[r2SCAN meta-GGA] La11Ni4Ag9 intermetallic [Cmmm]: electrons per atom (filled shells, La 5d) = 2.4, band centre from the Fermi level (filled shells, La 5d) = -1.80 eV, electrons per atom (filled shells, La 4f) = 0.2, band centre from the Fermi level (filled shells, La 4f) = -1.53 eV, electrons per atom (filled shells, Ni 3d) = 8.9, band centre from the Fermi level (filled shells, Ni 3d) = -1.85 eV
[r2SCAN+rVV10] SbH3C2O4F6 [Cc]: electrons per atom (filled shells, C 2p) = 1.9, band centre from the valence band top (filled shells, C 2p) = -6.74 eV, electrons per atom (filled shells, O 2p) = 4.6, band centre from the valence band top (filled shells, O 2p) = -4.13 eV, electrons per atom (filled shells, F 2p) = 5.6, band centre from the valence band top (filled shells, F 2p) = -3.10 eV
[r2SCAN+U] K2NpO2Br4 [C2/m]: electrons per atom (filled shells, K 3p) = 6.0, band centre from the valence band top (filled shells, K 3p) = -11.94 eV, electrons per atom (filled shells, Np 6d) = 1.8, band centre from the valence band top (filled shells, Np 6d) = -2.86 eV, electrons per atom (filled shells, Np 5f) = 3.9, band centre from the valence band top (filled shells, Np 5f) = -1.54 eV
[r2SCAN meta-GGA] La2Ir2In [P4/mbm]: electrons per atom (filled shells, La 5d) = 2.2, band centre from the Fermi level (filled shells, La 5d) = -2.64 eV, electrons per atom (filled shells, La 4f) = 0.2, band centre from the Fermi level (filled shells, La 4f) = -1.67 eV, electrons per atom (filled shells, Ir 5d) = 8.1, band centre from the Fermi level (filled shells, Ir 5d) = -2.21 eV
[r2SCAN+rVV10] barium titanium arsenide Ba3TiAs3 [Cmce]: electrons per atom (filled shells, As 4p) = 4.6, band centre from the Fermi level (filled shells, As 4p) = -2.69 eV
[r2SCAN meta-GGA] filled skutterudite Fe4GdP12: electrons per atom (filled shells, Gd 5d) = 2.3, band centre from the Fermi level (filled shells, Gd 5d) = -4.40 eV, electrons per atom (filled shells, Gd 4f) = 7.1, band centre from the Fermi level (filled shells, Gd 4f) = -5.05 eV, electrons per atom (filled shells, Fe 3d) = 7.1, band centre from the Fermi level (filled shells, Fe 3d) = -1.45 eV
[r2SCAN+rVV10] cesium silver chloride CsAgCl3 [I4/mmm]: electrons per atom (filled shells, Cs 5p) = 6.0, band centre from the Fermi level (filled shells, Cs 5p) = -6.73 eV, electrons per atom (filled shells, Ag 4d) = 9.5, band centre from the Fermi level (filled shells, Ag 4d) = -3.65 eV, electrons per atom (filled shells, Cl 3p) = 5.6, band centre from the Fermi level (filled shells, Cl 3p) = -2.34 eV
[r2SCAN+rVV10] CuGa2AsTe2 [I-4m2]: electrons per atom (filled shells, Cu 3d) = 9.8, band centre from the valence band top (filled shells, Cu 3d) = -2.48 eV, electrons per atom (filled shells, Ga 4s) = 1.1, band centre from the valence band top (filled shells, Ga 4s) = -7.59 eV, electrons per atom (filled shells, Ga 4p) = 1.9, electrons per atom (filled shells, As 4s) = 1.5